{"compound": "Ba2CuNiN2", "space_group": "P-1", "method": "r2SCAN", "volume of the conventional unit cell [Å³]": 366.8, "number of atoms in the cell": 18, "volume per atom [Å³]": 20.38}
{"compound": "NiCu₃", "space_group": "#47", "method": "MS1", "conventional cell volume [Å³]": 43.91, "number of formula units Z": 1}
{"compound": "BaMg₂Si₂O₇", "space_group": "#63", "method": "r2SCAN+rVV10", "unit cell volume [Å³]": 665.8, "number of atoms in the cell": 48, "volume per atom [Å³]": 13.87}
{"compound": "Ni₄Bi₁₃I₆", "space_group": "#71", "method": "r2SCAN+rVV10", "volume of the conventional unit cell [Å³]": 1454, "number of formula units Z": 2}